Calculated properties

[r2SCAN] rhombohedral potassium gold fluoride KAuF6 in R-3m: unit-cell volume (hexagonal axes) = 362.4 Å³, number of atoms in the cell = 24
[r²SCAN+SOC] RuCuZnSn in F-43m: unit-cell volume = 237.6 Å³, number of atoms in the cell = 16, volume per atom = 14.85 Å³